Simulation summary

When orthorhombic NiCoGeSi (Pmm2) is calculated with SevenNet-0 (machine-learned potential) (remark: doubtful: it relaxed to a cell whose proportions differ from the given one's by over 8%), the volume of the conventional unit cell (4 atoms) is 48.91 Å³.

We ran SevenNet-l3i5 (machine-learned potential) on Ta2Mo2CN (I-4m2) and found that its unit cell volume is 156.7 Å³ and its number of atoms in the cell is 12.

When tetragonal Pd2InCa (P4/mmm) is calculated with DFT-PBEsol, the volume of the unit cell (4 atoms) is 73.71 Å³.

When InSbSTe2 (Pm) is calculated with MACE-MPA-0 (machine-learned potential), the unit cell volume (10 atoms) is 315.0 Å³.

We ran DFT (r2SCAN) on monoclinic CaSrBaS3 (C2/m) and found that its volume of the conventional unit cell (24 atoms) is 669.1 Å³.

When tetragonal Ni3Pd3Mn2 (P-4m2) is calculated with MACE-MPA-0 (machine-learned potential), the conventional cell volume is 107.6 Å³, the number of atoms in the cell is 8 and the volume per atom is 13.45 Å³.

When CsKPt3Se4 (Fmm2) is calculated with WC, the conventional cell volume (36 atoms) is 1002 Å³.

We ran r2SCAN+U on tetragonal zinc bichromate (ZnCr2O7) (I-4) and found that its conventional cell volume (Z = 4) is 1045 Å³.

We ran r2SCAN+rVV10 on orthorhombic RhFeMnCl6 (Pnn2) and found that its volume of the conventional unit cell is 372.4 Å³ and its number of atoms in the cell is 18.

We ran DFT (r2SCAN) on NiGeAs (Pmn21) and found that its unit cell volume is 93.78 Å³ and its number of atoms in the cell is 6.

We ran PET-OMAD-S (machine-learned potential) on trigonal MoTaN2 (P3m1) and found that its volume of the unit cell is 163.7 Å³, its number of atoms in the cell is 16 and its volume per atom is 10.23 Å³.

We ran r2SCAN+rVV10 on trigonal CsScS2O8 (P-3) and found that its cell volume is 189.0 Å³, its number of formula units Z is 1 and its volume per atom is 15.75 Å³.

We ran DFT-PBEsol on wurtzite GaAs (P63mc) and found that its volume of the unit cell (4 atoms) is 90.77 Å³ and its volume per atom is 22.69 Å³.

When tetragonal TaZrSi (I4/mmm) is calculated with DFT (r2SCAN), the cell volume V is 217.7 Å³, the number of atoms in the cell is 12 and the volume per atom is 18.14 Å³.

We ran PET-OMat-S (machine-learned potential) on HfZrAl (P63/mmc) and found that its cell volume V (Z = 2) is 121.8 Å³.

We ran DFT (r2SCAN) on trigonal CrLaPoO6 (P-31c) and found that its volume of the conventional unit cell (18 atoms) is 253.6 Å³.